VF5 [P212121]
functional: r²SCAN+rVV10
elastic constant (C44): 9.2 GPa
elastic constant (C55): 10.6 GPa
elastic constant (C66): 11.5 GPa

ordered Ba₂.₅Sr₀.₅Sb₂ [C2/m]
functional: r²SCAN+rVV10
elastic constant (C46): 0.3 GPa

Nb₆O [C2/m]
functional: r2SCAN
elastic constant (C11): 276 GPa
elastic constant (C12): 136 GPa
elastic constant (C13): 190 GPa
elastic constant (C22): 308 GPa
elastic constant (C23): 136 GPa
elastic constant (C33): 281 GPa

FeAs₂O₆ [C2/m]
functional: r²SCAN+U
elastic constant (C11): 381 GPa
elastic constant (C12): 158 GPa
elastic constant (C13): 76.6 GPa
elastic constant (C22): 382 GPa
elastic constant (C23): 72.4 GPa
elastic constant (C33): 199 GPa